Computed values

crystal & space group & method & remark & net magnetic moment [μB/formula unit] \\
\hline
Sr3RuSb3 & Cmce & r²SCAN & - & 0.00 \\
Cs4SbCl & P4/mmm & r2SCAN+rVV10 & - & 0.00 \\
trigonal ReLi₂Cl₆ & P3̄1m & LDA & not the ground state & 3.00 \\
triclinic Ge₃₄Sb₅ & P1̄ & r2SCAN+rVV10 & - & 0.00 \\
Mn7GaN2 & P4/mmm & r²SCAN & the magnetic order is undecided & 9.87 \\
monoclinic CoHf₂As & P2₁/m & r²SCAN & - & 0.00 \\
rhombohedral SnTi₁₆Sr₁₅O₄₈ & R3 & HSE06 & - & 0.00 \\
tetragonal PbCdNiFe & P4mm & r²SCAN & another spin order may be lower & 2.78 \\
orthorhombic UNaO₂Cl₂ & Amm2 & r²SCAN & - & 0.00 \\
Na2Cr(CO3)(SO4) & P21/m & r2SCAN+U & - & 0.00 \\
FeGaGe & Fmmm & r²SCAN & - & 0.00 \\
rhombohedral InNi₆Sc₁₃ & R3̄m & r²SCAN & - & 0.00 \\
monoclinic Np₂In₅Cl₁₂ & C2/m & r2SCAN+U & - & 7.00 \\
LiAlSn3O8 & P63mc & HSE06 & - & 0.00 \\
orthorhombic CoMnSi & - & PBE & - & 3.52 \\
TiBr2 & Fm-3m & revPBE & another spin order may be lower & 2.00 \\
orthorhombic WV₃O₈ & Cmmm & r²SCAN & the magnetic order is undecided & 0.00 \\
trigonal Pb₉GdLa₂ & P3̄m1 & PBEsol & another spin order may be lower & 6.72 \\
trigonal HfNaON & P3m1 & r²SCAN & - & 0.00 \\
monoclinic GaCu₂S₃ & Cc & r²SCAN & - & 0.00 \\
Cr2Te3 & R-3 & LDA & - & 0.12 \\
tetragonal Sc₅Te & P4/mmm & r²SCAN & - & 0.33 \\
tetragonal Ca₃Li & P4/mmm & r²SCAN & - & 0.00 \\
Pb2TiMoO6 & Fm-3m & r²SCAN & doubtful; another spin order may be lower & 1.98 \\